{"formula": "Mg2ZnGa9", "sg": "No. 123", "case": "point defect V(Mg)^×, calculated in a cell of 24 atoms", "xc": "hybrid DFT (HSE06)", "electronic DOS in a window of about ±0.4 eV centered on the Fermi energy [states/eV per atom]": 0.315}
{"formula": "Pd3InSn2", "sg": "P63/mmc", "xc": "r²SCAN-L", "remark": "doubtful: it includes the strain energy of another functional's geometry", "energy relative to the P6/mmm ordering with 60% unlike pairs [meV per atom]": 51.14}
{"formula": "Ti6TaPd9", "sg": "P4mm", "xc": "DFT (r2SCAN)", "E_form [eV per atom]": -0.56}
{"formula": "VRhAl5", "sg": "No. 123", "xc": "DFT (r2SCAN)", "ε″ (interband, 0.5 eV)": 30, "ε″ (interband, 0.75 eV)": 27, "ε″ (interband, 1 eV)": 18, "ε″ (interband, 1.25 eV)": 18, "ε″ (interband, 1.5 eV)": 18, "ε″ (interband, 2 eV)": 17}
{"formula": "ScCo2Ga", "sg": "Fm-3m", "experimental value": "saturation moment per atom 0.125 μB (at 4.2 or 5 K)", "xc": "DFT (r2SCAN)", "net magnetization [Bohr magnetons per atom]": 0.00}
{"formula": "PbSe2", "sg": "No. 140", "case": "(001) surface plane", "xc": "DFT (r2SCAN)", "r2SCAN molecular adsorption energy of CH4 [eV]": -0.08}
{"formula": "CrThSe3", "sg": "No. 62", "xc": "DFT (r2SCAN)", "hole effective mass along the a axis [m_0]": 1.8, "hole effective mass along the c axis [m_0]": 2.6, "hole mass along the b-axis [m_0]": 4.5}
{"formula": "CuAu-ordered CuAlS2", "case": "point defect Gd(Cu), at the defect's most favorable μ limit", "xc": "r²SCAN with HSE06 band edges", "remark": "further charges may be stable", "formation energy ΔEf with the Fermi level at the center of the bandgap [eV]": 3.38}
{"formula": "Ti2Cu2GeSiAs2", "sg": "No. 115", "xc": "DFT (r2SCAN)", "shear modulus of elasticity [GPa]": 74.3, "modulus of elasticity in tension [GPa]": 187, "Poisson's ratio": 0.26, "crystallographic density Dx [g cm⁻³]": 6.62, "bulk modulus (K) [GPa]": 126, "A^U": 0.22}
{"formula": "SrZnPoO5", "sg": "C2/c", "xc": "DFT (r2SCAN)", "hull distance [meV per atom]": 18, "E_coh [eV per atom]": 4.10, "crystallographic density Dx [g cm⁻³]": 6.23, "formation enthalpy with spin-orbit coupling [eV per atom]": -1.549}
{"formula": "NbMo", "sg": "Pm-3m", "case": "-3% uniaxial strain along [110], other dimensions held", "xc": "PET-OMAD-S (machine-learned potential)", "remark": "without LO-TO splitting", "ω_max(Γ) [1/cm]": 262}
{"formula": "LaPtBiO6", "sg": "No. 149", "xc": "DFT-PBEsol", "static dielectric constant": 15.9}